Simulation summary

When monoclinic LiBO2 in P2_1/c, No. 14 is calculated with r2SCAN meta-GGA, the cell volume V is 149.0 Å³, the number of atoms in the cell is 16 and the volume per atom is 9.310 Å³.